Simulation summary

Compound	Symmetry	Theory	Result
monoclinic K19BaOC8N16F3	Cm, No. 8	r2SCAN+rVV10	cell volume V (Z = 2) 1722 Å³
tetragonal Pt2W	I4/mmm, No. 139	r2SCAN-L	volume of the conventional unit cell 94.71 Å³; number of atoms in the cell 6